DFT results

We ran r²SCAN on Pd7Ge (space group Fm-3m, No. 225) and found that its plasma frequency is 3.50 eV, its root-mean-square Fermi velocity is 2.36 ×10⁵ m/s and its ρλ is 10.7 ×10⁻¹⁶ Ω m².

We ran HSE12 on Lu2C2N4O (space group C2/c, No. 15) (-1.5% (001) biaxial strain, out-of-plane dimension fixed) and found that its calculated bandgap energy is 5.31 eV.

When a cubic gallium antimonide (100)/chalcopyrite zinc tin antimonide (100) junction, lattice match 3 is calculated with r2SCAN+rVV10, the shortest interfacial contact distance is 2.64 Å.

We ran r2SCAN+rVV10 on HfSnS4 (space group P2/m, No. 10) and found that its E above hull is 60 meV atom⁻¹, its crystal binding energy relative to isolated atoms is 4.85 eV atom⁻¹, its mass per unit volume is 5.14 g/cc and its ΔHf (incl. SOC) is -1.100 eV atom⁻¹.

We ran r2SCAN+rVV10 on ScCl3 (space group R-3, No. 148) and found that its ⟨V_Bader⟩(Sc) is 9.5 Å³ and its ⟨V_Bader⟩(Cl) is 30.7 Å³.

When Cu2GaBS4 (space group I-4, No. 82) is calculated with GW (G₀W₀@r2SCAN), the calculated bandgap energy is 2.64 eV.

When In2Ga4Sn3 (space group C2/m) is calculated with r²SCAN, the optical absorption per unit volume of a small spherical particle in water between 400 and 700 nm is 4.8 μm²/μm³ and the optical absorption per unit volume of a small spherical particle in water between 700 and 1350 nm is 1.2 μm²/μm³.

We ran r²SCAN on La5SbBi4 (space group I4/m, No. 87) (-1% [001] uniaxial strain) and found that its mean strain normal to the load axis is 0.112 %.

We ran r²SCAN on Co2PtNiAlSi (space group I2_12_12_1, No. 24) (under biaxial strain of -0.5% in the (100) plane) (remark: without LO-TO splitting) and found that its maximum zone-center phonon frequency (no LO-TO splitting) is 435 cm⁻¹.

We ran r²SCAN on Cu3Se2Cl (space group Cc) and found that its shortest Cu–Se bond length is 2.31 Å and its shortest Cu–Cl bond length is 2.38 Å.

When RbNa2HoBr6 (space group C2, No. 5) is calculated with HSE06 (remark: 4f levels left out), the calculated minimum vertical gap between the valence and conduction bands is 5.87 eV and the calculated SOC-corrected band gap is 5.67 eV.

When Na4Si3Ge (space group Pmm2, No. 25) is calculated with r2SCAN-L, the average DOS within approximately ±0.2 eV of the Fermi level is 0.272 states/eV per atom.

When Au4BiSb (space group F-43m) is calculated with r²SCAN, the interband part of Im ε(ω) at a photon energy of 3 eV is 28 and the interband part of Im ε(ω) at a photon energy of 5 eV is 6.1.

When aluminum incorporated on the zirconium sublattice (Al_{Zr}) in 1T-ZrSe2 (under the most favorable growth conditions for the defect) is calculated with r2SCAN+rVV10 with HSE06 band edges, the E_form (EF at midgap) is 0.73 eV.

We ran PBEsol on the (11-20) surface of UCu2P2 (space group P-3m1) (7.7 Å film) and found that its mean nearest-neighbour (NN) spacing is 2.361 Å, its separation of the film's two opposite outermost atomic planes is 5.897 Å and its smallest interatomic separation is 2.246 Å.

When GaRhTaO6 (space group P42nm) is calculated with r2SCAN shifted to the HSE06 gap, the long-wavelength refractive index is 2.59, the electronic part of the relative permittivity (εel) is 6.71, the real refractive index (589 nm) is 3.61, the optical anisotropy Δn in the long-wavelength limit is 0.010, the optical anisotropy Δn (589 nm) is 0.570 and the energy at which direct absorption first reaches 1 per micrometre is 1.74 eV.

We ran r²SCAN on a film of tungsten disilicide on silicon (111), with Pd segregated at the interface and found that its interfacial energy per unit area (γ_int) is 1.38 J m⁻².

We ran r²SCAN on BaCaSn (space group P-62m, No. 189) and found that its calculated bandgap energy is 0.00 eV.

We ran N12 on the (100) face of CaAuBi2 (space group I4/mmm, No. 139) (11.7 Å thick film) and found that its average DOS within approximately ±0.2 eV of the Fermi level is 0.488 states/eV per atom.

When ScZr2Ir (space group Immm, No. 71) is calculated with r²SCAN, the formation energy per atom is -0.54 eV atom⁻¹.

We ran PBEsol on Ru3Al2Sn (space group P-3m1, No. 164) and found that its formation energy per atom is -0.46 eV atom⁻¹.

When PdTeSe (space group P3m1, No. 156) is calculated with PBEsol, the room-temperature resistivity is 19.8 μΩ cm.

When SrAgIn2Ge (space group I4mm, No. 107) is calculated with r²SCAN, the basal-plane ρe-ph at 300 K is 12.08 μΩ cm, the phonon-limited electrical resistivity ρc at 300 K is 67.48 μΩ cm, the electron-phonon interaction constant lambda is 0.257 and the electron mean free path at 300 K is 17.94 nm.

When RbBBr4 (space group Cmcm, No. 63) is calculated with r2SCAN+rVV10, the 4p-projected electron count per Rb site in the occupied bands is 6.0, the DOS-weighted average of E − E_VBM over occupied Rb 4p states is -9.14 eV, the 2p-projected electron count per B site in the occupied bands is 2.2, the 4p-projected electron count per Br site in the occupied bands is 5.3 and the DOS-weighted average of E − E_VBM over occupied Br 4p states is -1.38 eV.